First-principles data

formula  symmetry  theory  result
In3GaAs4  Cm  PET-MAD-S 1.6 (machine-learned potential)  unit cell volume (16 atoms) 431.7 Å³
zinc-blende CRu  -  r²SCAN  unit-cell volume (Z = 4) 92.96 Å³
NbP  I4$_{1}$md  PET-OMat-S+D3(BJ) (machine-learned potential)  cell volume (Z = 4) 124.9 Å³
CsPbAsBr6  #149  r²SCAN+rVV10  cell volume V (9 atoms) 365.1 Å³
AlBr$_{6}$Rh  C2  PET-OMat-S+D3(BJ) (machine-learned potential)  volume of the unit cell 422.9 Å³; number of formula units Z 2
CoRhW$_{2}$  Pmm2  r²SCAN+rVV10  unit-cell volume 54.79 Å³; number of atoms in the cell 4; volume per atom 13.70 Å³
K$_{3}$O$_{14}$V$_{5}$  P-1  r²SCAN  unit-cell volume (44 atoms) 689.5 Å³
Ga3NO3  R-3m  GGA-PBE  cell volume (hexagonal axes) 448.2 Å³; number of atoms in the cell 42; volume per atom 10.67 Å³
LiNa$_{2}$  Cmcm  r²SCAN  volume of the unit cell 386.1 Å³; number of atoms in the cell 12
Ag$_{7}$Au$_{3}$  C2/m  HSE06  cell volume 352.4 Å³; number of atoms in the cell 20
Al$_{3}$Ga$_{2}$Zr  P-4m2  TM  unit cell volume (Z = 1) 105.9 Å³
Ba$_{5}$SSe$_{3}$SrTe$_{2}$  Cm  r²SCAN  unit cell volume 899.2 Å³; number of formula units Z 2
MgNb$_{2}$S$_{4}$  Pnnm  r²SCAN  cell volume V 252.4 Å³; number of formula units Z 2; volume per atom 18.03 Å³
CuF$_{3}$  C2/m  r²SCAN+D4  unit cell volume 192.6 Å³; number of atoms in the cell 16; volume per atom 12.04 Å³
Ag2TiO3  C2/c  HSE06  cell volume V (Z = 8) 653.8 Å³
Cs$_{2}$F$_{6}$InTl  Fm-3m  r²SCAN+rVV10  unit cell volume (Z = 4) 824.8 Å³; volume per atom 20.62 Å³